Al3Pd4Si in R3; r2SCAN meta-GGA; (ρλ)_max (worst transport axis) 19.2 ×10⁻¹⁶ Ω m²
Y12Cu5Bi in Immm; r2SCAN meta-GGA; (ρλ)_max (worst transport axis) 44.5 ×10⁻¹⁶ Ω m²; degree of spin polarization of the current 16 %
Ga4Pd3IrY2 in P-4m2; r2SCAN meta-GGA; (ρλ)_max (worst transport axis) 18.7 ×10⁻¹⁶ Ω m²
TiMg4Sc5 in P4/mmm; r2SCAN meta-GGA; (ρλ)_max (worst transport axis) 96.5 ×10⁻¹⁶ Ω m²
Gd2InGe2 in P4/mbm; r2SCAN meta-GGA; (ρλ)_max (worst transport axis) 23.8 ×10⁻¹⁶ Ω m²
Al4Pd2La3 in C2/m; r2SCAN meta-GGA; (ρλ)_max (worst transport axis) 52.0 ×10⁻¹⁶ Ω m²
NiTi3C in Cmcm; r2SCAN meta-GGA; (ρλ)_max (worst transport axis) 36.4 ×10⁻¹⁶ Ω m²
TaNb3Mo8 in Immm; r2SCAN meta-GGA; (ρλ)_max (worst transport axis) 10.1 ×10⁻¹⁶ Ω m²
Au3NiTi8 in P4/mmm; r2SCAN meta-GGA; (ρλ)_max (worst transport axis) 27.0 ×10⁻¹⁶ Ω m²
BaAu4As3 in P4/mmm; r2SCAN meta-GGA; (ρλ)_max (worst transport axis) 29.1 ×10⁻¹⁶ Ω m²
AlAg2 in Pnma; r2SCAN meta-GGA; (ρλ)_max (worst transport axis) 11.2 ×10⁻¹⁶ Ω m²
Ni9MoMg2 in R3m; r2SCAN meta-GGA; (ρλ)_max (worst transport axis) 27.7 ×10⁻¹⁶ Ω m²; degree of spin polarization of the current -12 %
Ir5VTi6 in Cmmm; r2SCAN meta-GGA; (ρλ)_max (worst transport axis) 27.6 ×10⁻¹⁶ Ω m²
Sn6PtNi2 in P-31m; r2SCAN meta-GGA; (ρλ)_max (worst transport axis) 16.3 ×10⁻¹⁶ Ω m²
Ga6CoY in P4/mmm; r2SCAN meta-GGA; (ρλ)_max (worst transport axis) 19.3 ×10⁻¹⁶ Ω m²
Cu3YLa in Cmcm; r2SCAN meta-GGA; (ρλ)_max (worst transport axis) 22.9 ×10⁻¹⁶ Ω m²
Ir5RuNb2 in Pbam; r2SCAN meta-GGA; (ρλ)_max (worst transport axis) 12.5 ×10⁻¹⁶ Ω m²
ZnPdLa3 in C2/m; r2SCAN meta-GGA; (ρλ)_max (worst transport axis) 38.0 ×10⁻¹⁶ Ω m²
Dy-124 (Cu4DyBa2O8); r2SCAN meta-GGA; (ρλ)_max (worst transport axis) 708 ×10⁻¹⁶ Ω m²
La6Pd5Pt in Immm; r2SCAN meta-GGA; (ρλ)_max (worst transport axis) 12.6 ×10⁻¹⁶ Ω m²
Co2LaSi in Cmcm; r2SCAN meta-GGA; (ρλ)_max (worst transport axis) 39.3 ×10⁻¹⁶ Ω m²; degree of spin polarization of the current -16 %
GaCo2Y2 in Immm; r2SCAN meta-GGA; (ρλ)_max (worst transport axis) 38.8 ×10⁻¹⁶ Ω m²; degree of spin polarization of the current 46 %
MnMg2SrN4 in Pmn21; r2SCAN meta-GGA; (ρλ)_max (worst transport axis) 729 ×10⁻¹⁶ Ω m²; degree of spin polarization of the current 100 %
La2Zn5Al3 in Ibam; r2SCAN meta-GGA; (ρλ)_max (worst transport axis) 17.6 ×10⁻¹⁶ Ω m²
YMgSi2 in I41/amd; r2SCAN meta-GGA; (ρλ)_max (worst transport axis) 68.5 ×10⁻¹⁶ Ω m²
Al3CuY4 in P4/mmm; r2SCAN meta-GGA; (ρλ)_max (worst transport axis) 24.3 ×10⁻¹⁶ Ω m²
Ba3Sc2TaO9 in P-3m1; r2SCAN meta-GGA; (ρλ)_max (worst transport axis) 193 ×10⁻¹⁶ Ω m²; degree of spin polarization of the current -100 %
PdSrO2 in Cmme; r2SCAN meta-GGA; (ρλ)_max (worst transport axis) 137 ×10⁻¹⁶ Ω m²
Zr2Se2S in C2/m; r2SCAN meta-GGA; (ρλ)_max (worst transport axis) 25.1 ×10⁻¹⁶ Ω m²
Sn4PdSc in I4/mcm; r2SCAN meta-GGA; (ρλ)_max (worst transport axis) 22.4 ×10⁻¹⁶ Ω m²
Pt2SrO4 in I41/a; r2SCAN meta-GGA; (ρλ)_max (worst transport axis) 26.5 ×10⁻¹⁶ Ω m²
ZnPt2Ba2 in Fdd2; r2SCAN meta-GGA; (ρλ)_max (worst transport axis) 45.7 ×10⁻¹⁶ Ω m²